Calculated properties

CuMg2TeO6 [P1] | DFT-r2SCAN | energy above the convex hull: 46 meV per atom | cohesive energy E_c: 4.47 eV atom⁻¹ | ρ: 5.21 g cm⁻³ | formation enthalpy with spin-orbit coupling: -1.802 eV atom⁻¹
Bi2 In1 K2 Li1 [Ibam, orthorhombic] | r2SCAN+rVV10 | energy above the convex hull: 0.0 meV per atom | cohesive energy E_c: 2.41 eV atom⁻¹ | ρ: 5.17 g cm⁻³ | formation enthalpy with spin-orbit coupling: -0.537 eV atom⁻¹
C16H14MnN8 [P21/c] | r2SCAN+rVV10 | energy above the convex hull: 220 meV per atom | cohesive energy E_c: 5.07 eV atom⁻¹ | ρ: 1.49 g cm⁻³
Ge1 O1 [P212121, orthorhombic] | DFT-r2SCAN | energy above the convex hull: 190 meV per atom | cohesive energy E_c: 4.53 eV atom⁻¹ | ρ: 4.77 g cm⁻³
Cs1 Fe1 Mo2 O8 [P-3, trigonal] | r2SCAN+U | energy above the convex hull: 0.0 meV per atom | ρ: 3.83 g cm⁻³
Ba2(C2O4)2·7H2O [C2/c, monoclinic] | r2SCAN+rVV10 | energy above the convex hull: 24 meV per atom | cohesive energy E_c: 4.61 eV atom⁻¹ | ρ: 2.81 g cm⁻³
Au1 Hg1 S2 Tl1 [P2/c, monoclinic] | r2SCAN+rVV10 | energy above the convex hull: 63 meV per atom | cohesive energy E_c: 2.84 eV atom⁻¹ | ρ: 8.80 g cm⁻³ | formation enthalpy with spin-orbit coupling: -0.190 eV atom⁻¹
Cl6 K1 Np1 V1 [P-31c, trigonal] | r2SCAN+U+rVV10 | energy above the convex hull: 66 meV per atom | ρ: 3.41 g cm⁻³ | formation enthalpy with spin-orbit coupling: -2.051 eV atom⁻¹
Co1 Cr1 K1 Se3 [P21/m, monoclinic] | DFT-r2SCAN | energy above the convex hull: 4 meV per atom | cohesive energy E_c: 3.63 eV atom⁻¹ | ρ: 4.43 g cm⁻³
Dy4Si2O7S3 [I41/amd] | DFT-r2SCAN (remark: 4f levels left out) | energy above the convex hull: 0.0 meV per atom | ρ: 6.58 g cm⁻³ [expt.: density = 6.519 g/cm³ (tetragonal, calculated from X-ray cell)]
HgPuO4 [P21/c] | r2SCAN+U | energy above the convex hull: 127 meV per atom | ρ: 8.50 g cm⁻³
Fr2 H2 Pt1 [I4/mmm, tetragonal] | r2SCAN+rVV10 | energy above the convex hull: 0.0 meV per atom | ρ: 8.09 g cm⁻³ | formation enthalpy with spin-orbit coupling: -0.328 eV atom⁻¹
K2Ba3Cu2Sb2S10 [C2/m] | r2SCAN+rVV10 | energy above the convex hull: 4 meV per atom | cohesive energy E_c: 4.03 eV atom⁻¹ | ρ: 4.12 g cm⁻³ | formation enthalpy with spin-orbit coupling: -1.235 eV atom⁻¹
Cs3NaMo2O8 [P-3m1] | DFT-r2SCAN | energy above the convex hull: 4 meV per atom | cohesive energy E_c: 4.92 eV atom⁻¹ | ρ: 4.30 g cm⁻³
Ag2 Bi1 O3 [Pnn2, orthorhombic] | DFT-r2SCAN | energy above the convex hull: 0.0 meV per atom | cohesive energy E_c: 3.40 eV atom⁻¹ | ρ: 8.60 g cm⁻³ | formation enthalpy with spin-orbit coupling: -0.559 eV atom⁻¹
Ba2InSbO [P21/m] | r2SCAN+rVV10 | energy above the convex hull: 45 meV per atom | cohesive energy E_c: 4.19 eV atom⁻¹ | ρ: 5.49 g cm⁻³ | formation enthalpy with spin-orbit coupling: -1.640 eV atom⁻¹